crystal & space group & functional & cell volume (Z = 4) [Å³] & volume per atom [Å³] \\
\hline
HoAlO3 & Pnma & DFT-HSE06 & 200.8 & 10.04 \\